* MnBi2 (I4/mcm): r2SCAN+rVV10 heat of formation 0.07 eV per atom
* Ti2CoCu3Al2 (#224): DFT-PBE max. atomic moment 0.88 μB, saturation magnetic polarisation Js 0.00 T, absolute DOS spin polarization at EF 0.0 %, min(E_non-FM) − EFM -28.2 meV per magnetic atom
* Fe2OF3 (Amm2): r2SCAN+U mean atomic volume 11.6 Å³ per atom
* NaMgAs (#129): DFT-PBEsol minimum optical phonon frequency ω_min at the Γ point (imaginary modes negative) 82.60 1/cm, direction-averaged lattice contribution to the thermal conductivity at 300 K 2.275 W m-1 K-1, basal-plane (⊥ c) lattice thermal conductivity at T = 300 K 2.692 W m-1 K-1, κph ∥ c at 300 K 1.441 W m-1 K-1, Tr(κL)/3 at 300 K with zero isotopic mass variance 2.319 W m-1 K-1